Simulation summary

Q: What does r²SCAN+rVV10 give for tetragonal dysprosium vanadate (space group I4_1/amd)?
A: The unit cell volume is 314.9 Å³ and the number of atoms in the cell is 24.

Q: What does HSE06 hybrid DFT give for orthorhombic GaAlB2Sb4 (space group Amm2)?
A: The unit cell volume is 370.6 Å³ and the number of atoms in the cell is 16.

Task: estimate the optB88-vdW result for 3R-molybdenum diselenide.
Answer: unit cell volume (hexagonal axes) 193.8 Å³ and number of formula units Z 3

Task: estimate the r2SCAN meta-GGA result for monoclinic Pd8Zn2P (space group C2/m).
Answer: unit cell volume (22 atoms) 325.2 Å³

Q: What does GGA-PBEsol give for Ca2ZnO3 (space group Cmc21)?
A: The unit cell volume (Z = 4) is 347.2 Å³.

Q: What does HSE06 hybrid DFT give for trigonal MgBe5S2Te4 (space group P3m1)?
A: The unit cell volume is 253.7 Å³, the number of atoms in the cell is 12 and the volume per atom is 21.14 Å³.

Q: What does r2SCAN meta-GGA give for Nd2HgO4 (space group C2/m)?
A: The unit cell volume (28 atoms) is 467.9 Å³.

Task: estimate the r2SCAN meta-GGA result for KLuBeF6 (space group P21/m).
Answer: unit cell volume (18 atoms) 228.4 Å³ and volume per atom 12.69 Å³

Q: What does r2SCAN meta-GGA give for triclinic CaMgTl2BrCl5 (space group P1) (remark: doubtful: the cells may differ in a second way, such as a distortion that only some of them made, so their differences needn't come from the stated change)?
A: The unit cell volume is 275.2 Å³, the number of atoms in the cell is 10 and the volume per atom is 27.52 Å³.

Q: What does PET-MAD-S 1.6 (machine-learned potential) give for cubic YScZnIn (space group P-43m)?
A: The unit cell volume (16 atoms) is 360.3 Å³ and the volume per atom is 22.52 Å³.

Q: What does r2SCAN meta-GGA give for Hf2(BO4)(PO4) (space group I-4m2)?
A: The unit cell volume is 240.0 Å³, the number of atoms in the cell is 24 and the volume per atom is 10.00 Å³.

Q: What does GGA-PBE give for chalcopyrite CdGeAs2 (space group I-42d)?
A: The unit cell volume is 424.5 Å³, the number of atoms in the cell is 16 and the volume per atom is 26.53 Å³.

Task: estimate the SevenNet-0 (machine-learned potential) result for triclinic SiGe3N4O2 (space group P1).
Answer: unit cell volume (10 atoms) 137.2 Å³

Q: What does r2SCAN meta-GGA give for cesium-I?
A: The unit cell volume is 247.2 Å³ and the number of atoms in the cell is 2.

Task: estimate the r²SCAN+rVV10 result for B1 lanthanum phosphide.
Answer: unit cell volume (Z = 4) 221.4 Å³

Q: What does GGA-PBEsol give for trigonal V2Os (space group P-3m1)?
A: The unit cell volume is 78.74 Å³ and the number of formula units Z is 2.

Q: What does r²SCAN+rVV10 give for GaSn2O3(BO3) (space group P-1)?
A: The unit cell volume is 464.4 Å³ and the number of atoms in the cell is 40.

Task: estimate the SevenNet-0 (machine-learned potential) result for Ba4PbO5 (space group I4/mmm).
Answer: unit cell volume (20 atoms) 426.7 Å³

Task: estimate the GGA-PBEsol result for chalcopyrite zinc tin arsenide (space group I-42d).
Answer: unit cell volume 401.5 Å³ and number of formula units Z 4

Q: What does PET-OMat-S (machine-learned potential) give for PbCd3Se2Te2 (space group Amm2)?
A: The unit cell volume (16 atoms) is 539.9 Å³.

Task: estimate the r2SCAN meta-GGA result for ZrNbMo2N4 (space group Pmm2).
Answer: unit cell volume 84.77 Å³ and number of atoms in the cell 8

Task: estimate the r2SCAN meta-GGA result for rhombohedral Cd7S5SeTe (space group R3m).
Answer: unit cell volume (hexagonal axes, Z = 3) 916.3 Å³ and volume per atom 21.82 Å³

Task: estimate the vdW-DF2 result for cristobalite-type boron phosphate (space group I-4).
Answer: unit cell volume 131.3 Å³ and number of atoms in the cell 12

Task: estimate the GGA-PBEsol result for tetragonal Zr5NbPt2 (space group P-4m2).
Answer: unit cell volume (8 atoms) 152.2 Å³